First-principles data

monoclinic Ba2Ru2Si2C [C2/m, No. 12] by r2SCAN → elastic stiffness C46 0.6 GPa
trigonal CaUNbO6 [P-31c, No. 163] by r2SCAN+U → hole effective mass along [001] 42 m0
triclinic silver(II) sulfate (AgSO4) [P-1, No. 2] by r2SCAN shifted to the HSE06 gap → static refractive index n(0) 2.35, ε_inf 5.50, optical anisotropy Δn in the long-wavelength limit 1.087, Δn at 589 nm 4.872, photon energy at which the direct absorption coefficient reaches 1 μm⁻¹ 2.02 eV
monoclinic Zr5N2 [C2/c, No. 15], (311) slab by PBEsol → work function 3.28 eV
cubic gallium antimonide, Te_Sb by HSE06 (remark: shallow levels aren't counted) → most favorable charge state for all EF from VBM to CBM 1 e
tetragonal ordered Si0.25Ge0.75O2 [P-4, No. 81], ε_biax = -2.4% in the (001) plane by PBEsol → calculated lowest direct band-gap energy E_dir 4.111 eV
KAg3S2 [Fd-3m] by r2SCAN → hull distance 17 meV per atom, energy of cohesion 3.05 eV/atom, density 5.03 g cm⁻³
cubic Laves phase GdAl2 by PBEsol+SOC → electronic density of states near the Fermi level (within about 0.4 eV) 0.690 states/eV per atom, largest local magnetic moment (spin contribution) 6.879 μ_B, magnitude of the largest atomic orbital magnetic moment 0.034 μ_B
orthorhombic In4S3 [Pnnm, No. 58], n-type conduction by r2SCAN with spin–orbit coupling (remark: The undoped crystal's own electrons and holes change the coefficient by 10 μV/K or more up to 10¹⁸ per cm³ at 900 K, and the second set's often at heavier doping and lower temperature too. Those values hang on the gap, and on giving electrons and holes the same relaxation time. r2SCAN usually makes a gap too narrow. HSE06 gives these bands a gap of 1.03 eV) → maximum power factor per unit relaxation time (PF/τ) at room temperature 5.7 ×10¹⁰ W/(m K² s), maximum power factor per unit relaxation time (PF/τ) at 600 K 18 ×10¹⁰ W/(m K² s), maximum power factor per unit relaxation time (PF/τ) at 900 K 32 ×10¹⁰ W/(m K² s)
tetragonal K3(SeO4)F [I4/mcm, No. 140], S_O by r2SCAN with HSE06 band edges (remark: further charges may be stable) → zero-phonon line (ZPL) for electron capture at q = +1 5.00 eV, lattice relaxation energy for electron capture by the +1 charge state 1.61 eV, mean phonon energy Eph for capture of an electron by the +1 charge state 52 meV, Huang–Rhys factor S (lower bound, electron capture, q = +1) 31.1, classical nonradiative multiphonon (NMP) barrier for electron capture in charge state +1 1.79 eV, PL peak position for radiative electron capture by the +1 charge state 3.39 eV
cubic MgRuIrSi [F-43m, No. 216] by r2SCAN → calculated Eg (with SOC) 0.00 eV
trigonal KAg3ZnC6N6 [P312, No. 149] by HLE16 → calculated band gap Eg 4.44 eV
orthorhombic V2FeB2 [Immm, No. 71] by r2SCAN → mean combined spin moment of each Fe atom and the polarization it induces 1.97 μ_B
cubic tricopper silicide (Cu3Si) [Pm-3m, No. 221], in the unit cell of Cu3Ge by PBEsol (remark: without LO-TO splitting) → highest phonon wavenumber at q = 0 (without LO–TO splitting) 241 cm-1
tetragonal YScMg14 [P4/mmm, No. 123] by r2SCAN → reflectance dip wavelength 480 nm, reflectance at the local minimum of the reflection spectrum 70 %
monoclinic Sr5Si4 [C2/m, No. 12] by r2SCAN → absorption cross section per particle volume (C_abs/V) for a small sphere immersed in water, 400 to 700 nm 13 μm²/μm³, absorption cross section per particle volume (C_abs/V) for a small sphere immersed in water, 700 to 1350 nm 4.4 μm²/μm³